Calculated properties

At the r²SCAN level, K2 Rh3 S4 in Fmmm shows an average Bader charge of K of 0.83 e, an average Bader charge of Rh of 0.30 e and an average Bader charge of S of -0.64 e.
According to r²SCAN, Ga1 N2 S1 Sc4 in P-6m2 has a density of states at the Fermi level of 0.40 per eV per atom.
According to r²SCAN, the Si_{Hf}-Al_{Hf} associate in Hf1 O4 Zr1 in Pc (modeled as an ordered alloy) has a metastable E(2-/-) - E_VBM of 4.56 eV.
At the r²SCAN level, CdTaSbO6 in P-31c shows a Bader volume averaged over Cd sites of 14.9 Å^3, a Bader volume averaged over Ta sites of 9.1 Å^3, a Bader volume averaged over Sb sites of 8.9 Å^3 and a Bader volume averaged over O sites of 13.8 Å^3.
As measured, Au1 O2 Rb1 (Cmcm) has a density of 6.2 g/cm³ (KCuO2 type, X-ray diffraction). According to r²SCAN, Au1 O2 Rb1 in Cmcm has a crystallographic density Dx of 6.02 g cm⁻³, an energy above the convex hull of competing phases of -114 meV atom⁻¹ and a cohesive energy of 3.32 eV per atom.
At the HSE06+SOC level, electrons in Cd5Te4Se in P3m1 shows a thermoelectric power at 900 K and a carrier density of 1e+18 cm⁻³ of -368 μV/K, a thermoelectric power at 900 K and a carrier density of 1e+19 cm⁻³ of -181 μV/K and a thermoelectric power at 900 K and a carrier density of 1e+20 cm⁻³ of -57 μV/K.
At the RPA+ on r2SCAN's orbitals level, interstitial vanadium diffusion in zinc-blende BN (q=+2, unpaired electrons: 3) (remark: If the spin changes on the way, to 1 unpaired electrons, the barrier in r2SCAN could be as low as 1.42 eV; If the spin changes on the way, to 1 unpaired electrons, the barrier in HSE06 could be as low as 1.44 eV; this method missed its lab check) shows an activation energy for 3D migration of 2.15 eV.
According to r²SCAN, Au1 Ba2 O6 Ta1 in P21/m has an average volume per atom of 15.0 Å3/atom.
At the r2SCAN+rVV10 level, Cl4 In1 K1 in Pnna shows an average Bader charge of K of 0.87 e, an average Bader charge of In of 1.68 e and an average Bader charge of Cl of -0.64 e.
According to r²SCAN, Ra3MgTaNbO9 in P3m1 has a formation energy from the elements of -3.16 eV per atom.
At the r2SCAN+SOC level, Ga3 La1 O7 Sr1 in Cmm2 shows a VB spin splitting of 0.00 meV and an energy separation of the spin-split conduction bands of 0.00 meV.
According to r2SCAN+U, Ni1 O5 Zr2 in P-1 has a formation energy from the elements of -3.15 eV per atom.
At the r2SCAN+rVV10 level, glassy Si-B-O-N (cation ratio Si:B = 83:17, N/(N+O) = 0.6) (remark: a learned potential made the glass; the cells have voids) shows a constant-volume specific heat (harmonic approximation, 100 K) of 0.191 kJ/(kg K), a constant-volume specific heat (harmonic approximation, 150 K) of 0.344 kJ/(kg K), a constant-volume specific heat (harmonic approximation, 200 K) of 0.486 kJ/(kg K), a constant-volume specific heat (harmonic approximation, 250 K) of 0.611 kJ/(kg K), a constant-volume specific heat (harmonic approximation, 300 K) of 0.718 kJ/(kg K) and a constant-volume specific heat (harmonic approximation, 400 K) of 0.883 kJ/(kg K).
At the r²SCAN level, Au1 Ba2 La1 in P4mm shows an ε1 at 633 nm of -4.8 and an imaginary part of the dielectric constant at a wavelength of 633 nm of 12.
According to r2SCAN+U, K2NiMo2O8 in Cmce has a minimum Mo–O interatomic distance of 1.75 angstrom, a minimum Ni–O interatomic distance of 2.00 angstrom and a minimum K–O interatomic distance of 2.60 angstrom.
According to r2SCAN+rVV10 with HSE06 band edges, 1L-PtTeS/1L-PtSe2 (remark: this method failed a lab check: barrier for holes) has a ΔEv (PtSe2 relative to PtTeS) of 0.449 eV.
According to r2SCAN+rVV10, the interface between Al3Sc(111) and KBr(001) (rock salt type) (remark: this method failed a lab check: a work of adhesion's change between two substrates) has an interface separation energy of 0.37 J/m², an effective work of adhesion min(W_sep, 2γ_metal) of 0.37 J/m² and a contact angle θ of 139 degrees.
According to r²SCAN, Cr substituting for Co in Ba2CoWO6 in Fm-3m (1 in 4) has a lattice constant a of 8.080 angstrom, an avg. dopant–NN distance (6 neighbors) of 2.045 angstrom and a ΔV_atom/V_atom of -0.337 %.
According to HSE, F6 In1 Na1 Sr1 in P312 (at p = 10 GPa) has a calculated minimum direct band gap of 8.136 eV.
According to r²SCAN, AgSb in C2/m has a total DOS at the Fermi energy calculated with SOC of 0.28 per eV per atom.
At the r²SCAN level, LaRu2 in P63/mmc shows a density of states at the Fermi level of 0.90 per eV per atom.
At the mBEEF level, Cs1 K1 Te1 in F-43m shows a formation energy from the elements of -1.17 eV per atom.
At the r2SCAN+rVV10 level, InGaO3(10-12) with a WSi2(001) overlayer (remark: this method failed a lab check: work of separation) shows a work of separation per unit area of 2.15 J/m².
At the r²SCAN level, Ag4 Au5 Pd1 in P4/mmm shows an interband contribution to ε2 at 0.5 eV of 41, an interband contribution to ε2 at 0.75 eV of 26, an interband contribution to ε2 at 1 eV of 13, an interband contribution to ε2 at 1.25 eV of 11, an interband contribution to ε2 at 1.5 eV of 8.4 and an interband contribution to ε2 at 2 eV of 6.9.
At the r²SCAN level, Pa8 S17 Zr1 in C2/m shows a total DOS at the Fermi energy calculated with SOC of 0.78 per eV per atom.
According to r²SCAN, Mg1 Rh1 Si2 in Cmcm has a Bader volume averaged over Mg sites of 5.7 Å^3, a Bader volume averaged over Rh sites of 21.7 Å^3 and a Bader volume averaged over Si sites of 16.5 Å^3.
At the GGA-PBEsol level, Cu1 In1 Pt2 in Pmmm shows a softest optical mode frequency at q = 0 (negative if unstable) of 83.02 1/cm, an electron-phonon coupling strength λ of 0.137 and a 300 K electron mean free path of 31.11 nm.
According to r2SCAN+SOC, conduction-band electrons in Ba2 O5 Sc2 in P4/mmm has a thermoelectric power at 600 K and a carrier density of 1e+18 cm⁻³ of -545 μV/K, a thermoelectric power at 600 K and a carrier density of 1e+19 cm⁻³ of -348 μV/K, a thermoelectric power at 600 K and a carrier density of 1e+20 cm⁻³ of -165 μV/K and a thermoelectric power at 600 K and a carrier density of 1e+21 cm⁻³ of -46 μV/K.
According to HSE, Au1 H4 Rb5 in C2/m has a calculated min. direct gap of 3.19 eV, a calculated Eg (with SOC) of 3.12 eV and a calculated minimum direct band gap with spin-orbit coupling of 3.12 eV.
According to EAM (force field), CoPt2Cu in I4/mmm (remark: without LO-TO splitting) has a highest-frequency Γ mode without LO–TO splitting of 242 1/cm.
According to PBEsol+DMFT, CrMo2Os6Si3 in Immm (on the lattice of CrMo2Fe6Si3) has a calculated band gap Eg of 0.00 eV.
At the LDA level, HfPdNiGa in F-43m shows an average DOS within approximately ±0.2 eV of the Fermi level of 0.643 states/eV per atom and an average electron speed at the Fermi level of 4.043 10⁵ m/s.